DFT results

| Formula | Symmetry | System | Method | Remark | Result |
|---|---|---|---|---|---|
| CuAlCl4 | P-42c | - | r2SCAN | - | wavenumber ν̃ of the most intense IR line 473 1/cm; intensity of the strongest IR band 508 km/mol; sum of IR intensities 1084 km/mol; ωLO,max 511 1/cm |
| NaLiNb2S4 | P-3m1 | - | LDA | - | lowest optical phonon frequency at Γ (imaginary shown as negative) 59.74 1/cm; average ε∞ 11.44; directionally averaged long-wavelength refractive index 3.382 |
| intermetallic RhPt2Cu | Pmmm, No. 47 | - | r2SCAN | without LO-TO splitting | highest-frequency Γ mode without LO–TO splitting 215 1/cm |
| strontium lutetium oxide Sr3Lu4O9 | R3, No. 146 | - | r2SCAN | - | electron DOS effective mass 0.43 m0; electron effective density of states (Nc) at 300 K 7.1e+18 cm⁻³; energy separation to the next conduction band 1.38 eV; hole effective mass mh* 2.9 m0; m*_DOS,h 4.2 m0; 300 K effective density of valence-band states NV 2.1e+20 cm⁻³ |
| intermetallic TaRu | Cmmm, No. 65 | - | r2SCAN | - | density of states N(E) averaged over approximately EF ± 0.2 eV 0.800 states/eV per atom; average electron speed at the Fermi level 4.662 10⁵ m/s; ħω_p (directional average) 5.936 eV; orientation-averaged ρλ product 7.517 10⁻¹⁶ Ω m² |
| scandium gold germanide ScAuGe | P63mc, No. 186 | (0001) face, terminated by Au over Ge and, on the other side, terminated by Sc over Ge | r2SCAN | - | mean specific surface energy 1.39 J/m2; mean surface stress (fxx + fyy)/2 (tension positive) 0.2 N/m |
| 2H-WSe2 | - | complex formed by oxygen substituting for selenium and nitrogen substituting for selenium | HSE06 | - | pair binding energy (positive means attraction) for Fermi level at the valence band maximum 0.03 eV; pair binding energy (positive means attraction) for Fermi level in the middle of the gap 0.18 eV; pair binding energy (positive means attraction) for Fermi level at the conduction band minimum 0.18 eV; pair binding energy (positive means attraction) for neutral defects 0.03 eV |
| PtGeBi | P213, No. 198 | - | r2SCAN | - | small-sphere absorption in water over the 400–700 nm range 11 μm²/μm³; small-sphere absorption in water over the 700–1350 nm range 4.2 μm²/μm³ |
| rubidium strontium magnesium bromide RbSrMgBr5 | C2/c, No. 15 | - | r²SCAN+rVV10 | - | Sr NQCC (absolute value) 42.1 MHz; maximum strontium nuclear quadrupole resonance (NQR) frequency 7.02 MHz; Vzz(Mg) 0.46 ×10²¹ V/m²; Mg quadrupolar asymmetry parameter ηQ 0.88; Mg NQCC (absolute value) 2.19 MHz; maximum magnesium nuclear quadrupole resonance (NQR) frequency 0.592 MHz |
| intermetallic ScFe6Sn6 | P6/mmm, No. 191 | neutral scandium vacancy, Sc-rich regime | r2SCAN | - | E_f 1.56 eV |
| Cu2CdGeSe2S2 | Fmm2, No. 42 | nickel substituting for copper, growth conditions most conducive to defect formation | r²SCAN with HSE06 band edges | - | formation energy with the Fermi level at midgap 0.70 eV |
| titanium platinum silicide Ti2PtSi2 | C2/m, No. 12 | - | r2SCAN | - | unscreened plasma frequency 2.46 eV; RMS Fermi velocity 2.45 ×10⁵ m/s; resistivity–mean free path product (ρλ) 21.8 ×10⁻¹⁶ Ω m²; smallest principal plasma frequency 2.24 eV; maximum plasma frequency 2.64 eV; ρλ product along the best axis 19.1 ×10⁻¹⁶ Ω m² |
| Y5PtTe4 | I4/mmm | - | r²SCAN+rVV10 | - | small-sphere absorption in water over the 400–700 nm range 13 μm²/μm³; small-sphere absorption in water over the 700–1350 nm range 16 μm²/μm³ |
| Nb4GaC2S | P-6m2, No. 187 | - | r2SCAN | - | density of states at the Fermi level 0.33 per eV per atom |
| cubic LaAlO3(110) deposited on cubic ZrO2(110) | - | - | r²SCAN+rVV10 with HSE06 band edges | - | barrier height for holes going from LaAlO3 to ZrO2 -0.756 eV; barrier height for electrons going from ZrO2 to LaAlO3 -0.882 eV |
| cesium rubidium magnesium bromide CsRb2MgBr5 | Immm, No. 71 | +1.5% isotropic strain within the (100) plane | PBEsol | - | lowest optical phonon frequency at Γ (imaginary shown as negative) 33.18 1/cm; average ε∞ 2.852; directionally averaged long-wavelength refractive index 1.689 |
| Sr2As2O7 | C2/m, No. 12 | - | r2SCAN | has imaginary modes | softest phonon mode frequency (negative if unstable) -86 1/cm; highest lattice vibrational frequency 944 1/cm; ωLO,max at Γ 944 1/cm |
| strontium rhodium zinc arsenide Sr2Rh4ZnAs3 | P-4m2, No. 115 | - | r2SCAN | - | a-axis resistivity at 300 K 52 uOhm cm; c-axis resistivity at 300 K 53 uOhm cm |
| mercury cadmium fluoride HgCd2F6 | P42/mnm, No. 136 | - | r²SCAN with spin–orbit coupling | - | valence-band spin splitting 0.00 meV; α (VB spin splitting) 0.00 eV Å; conduction-band spin splitting 0.00 meV; spin-splitting parameter α of the conduction band 0.00 eV Å |
| titanium manganese rhodium germanide TiMnRhGe | F-43m, No. 216 | -1.6% isotropic strain within the (001) plane | PBEsol | - | volume 12.8 Å3/atom |
| palladium indium antimonide Pd2InSb | P4/mmm, No. 123 | (201) face | PBEsol | - | specific surface energy 0.72 J/m2 |
| calcium zinc tungsten nitride Ca2ZnWN4 | Pmn21, No. 31 | negative charge carriers (e⁻) | r²SCAN with spin–orbit coupling | - | highest power factor normalised by the relaxation time at 300 K 8.5 ×10¹⁰ W/(m K² s); highest power factor normalised by the relaxation time at 600 K 19 ×10¹⁰ W/(m K² s); highest power factor normalised by the relaxation time at 900 K 29 ×10¹⁰ W/(m K² s) |
| Ge4Sb2S7 | R-3m | - | TASK | - | calculated bandgap energy 0.65 eV |
| Cr2SiO4 | Fddd | - | r²SCAN+U | - | largest sphere-integrated spin magnetic moment 2.99 Bohr magnetons; min E(other magnetic orders) − min E(altermagnetic orders) -2.4 meV per magnetic atom |
| intermetallic FeCo3 | P4/mmm, No. 123 | - | r2SCAN | - | ΔEf -0.10 eV per atom |
| cesium potassium antimonide CsK2Sb | Fm-3m, No. 225 | - | r²SCAN+rVV10 | - | average partial charge on cesium by Bader partitioning 0.62 e; average partial charge on potassium by Bader partitioning 0.71 e; average partial charge on antimony by Bader partitioning -2.05 e |
| Be4Si3CN8 | C2, No. 5 | - | HSE06+BSE | - | n_BSE(589 nm) 2.130 |
| intermetallic CoNi2 | Immm, No. 71 | - | PBEsol | - | Drude plasma energy ħω_p in the majority-spin channel 5.3 eV; density of states at the Fermi energy in the majority spin channel 0.16 per eV per atom; electron-phonon coupling strength in the majority-spin channel 0.057; λtr (majority spin) 0.055; minority-spin plasma energy 3.4 eV; minority-spin density of states at the Fermi level 0.64 per eV per atom |
| Ge2Te3 | P-31m, No. 162 | - | r²SCAN+rVV10 | - | r2SCAN BTE mean free path Λ50 at 50% thermal conductivity accumulation at 300 K 30.1 nm; r2SCAN BTE 4ph share of heat-carrying phonon scattering at T = 300 K 5.8 % |
| dysprosium rhenium carbide Dy2ReC2 | Pnma, No. 62 | - | r2SCAN | - | Dy 5d PDOS at EF (states/eV/Dy atom) 0.42; Re 5d PDOS at EF (states/eV/Re atom) 0.48; C 2p PDOS at EF (states/eV/C atom) 0.13 |
| TeO2 | P-1, No. 2 | negative charge carriers (e⁻) | HSE06 with spin–orbit coupling | - | thermopower at 600 K for a doping level of 1e+18 cm⁻³ -708 μV/K; thermopower at 600 K for a doping level of 1e+19 cm⁻³ -510 μV/K; thermopower at 600 K for a doping level of 1e+20 cm⁻³ -314 μV/K; thermopower at 600 K for a doping level of 1e+21 cm⁻³ -129 μV/K |
| MgWO4 | C2/c | at 600 K | r²SCAN+rVV10 | - | median MFP of heat-carrying phonons 10 nm; median phonon group velocity (heat-carrying modes) 2.6 km s⁻¹; τ_median of heat-conducting phonons 3.5 ps |